Calculated properties

* Rh3PtIn2Sb2 in Pm: r2SCAN+rVV10 calculated band gap 0.0 eV
* Ti3Ta3N7 in R3: r2SCAN, for the best-conducting or the mean polarisation (remark: above a zero of ε1 at 0.30 eV that is too damped to count) energy of the lowest plasmon for the best-conducting or the mean polarisation 15.51 eV
* Nb3VP4 in P3m1: PBEsol+DMFT largest lasting moment of a d shell in the paramagnet 0.363 μB, largest instantaneous moment of a d shell 1.907 μB, mass enhancement of the quasiparticles 1.204
* Mg2GaSbN4 in Pmn21, electrons: r2SCAN+SOC Seebeck coefficient at 300 K (doping 1e+18 per cm³) -288 μV/K, Seebeck coefficient at 300 K (doping 1e+19 per cm³) -117 μV/K, Seebeck coefficient at 300 K (doping 1e+20 per cm³) -31 μV/K